Computed values

formula & space group & case & method & share of the lattice thermal conductivity that is tunnelling between modes at 300 K by the Boltzmann equation in HSE06, with one element's mass changed [%] & share of the heat-carrying phonons' scattering that is by four-phonon collisions at 300 K by the Boltzmann equation in HSE06, with one element's mass changed [%] & free path beyond which half of the heat is carried at 300 K by the Boltzmann equation in HSE06, with one element's mass changed [nm] & lattice thermal conductivity along a at 300 K by the Boltzmann equation in HSE06, with one element's mass changed [W/(m K)] & lattice thermal conductivity along b at 300 K by the Boltzmann equation in HSE06, with one element's mass changed [W/(m K)] & lattice thermal conductivity along c at 300 K by the Boltzmann equation in HSE06, with one element's mass changed [W/(m K)] \\
\hline
ZnTe & F-43m & temperature: 300, mass of: Zn, mass: 20.0 & Boltzmann equation in the hybrid HSE06, with Zn's mass set to 20 & 0.71 & 24.2 & 200.1 & 32.74 & 32.74 & 32.74 \\